Calculated properties

Task: estimate the DFT-r2SCAN result for CuIn2 (C2/c, No. 15).
Answer: EFG Vzz (Cu) -1.89 ×10²¹ V/m², η of the EFG at Cu 0.00, absolute value of the nuclear quadrupole coupling constant of copper 10.0 MHz, maximum copper nuclear quadrupole resonance (NQR) frequency 5.02 MHz, EFG Vzz (In) -5.16 ×10²¹ V/m² and η of the EFG at In 0.21

Task: estimate the DFT-HSE06 result for PdIn6Sb2 (P-62m, No. 189).
Answer: calculated electronic band gap 0.00 eV

Task: estimate the PBEsol with the coupling to phonons result for B5CN4 (I-4, No. 82).
Answer: γ 9.45 mJ/(mol K²)

Task: estimate the r²SCAN+rVV10 result for the (100) facet of Na3Os4O12 (Im-3, No. 204).
Answer: surface energy γ 1.30 J/m^2